formula, space group, theory, valence-band spin splitting Δv [meV], valence-band spin-splitting coefficient α [eV Å], conduction-electron spin splitting [meV], conduction band spin splitting parameter αc [eV Å]
tetragonal PbSe₃Tl₄, No. 130, r2SCAN with spin–orbit coupling, 0.00, 0.00, 0.00, 0.00